First-principles data

HSE06 predicts that Bi3OF7 [Cm] has a volume per atom of 16.9 Å³ per atom.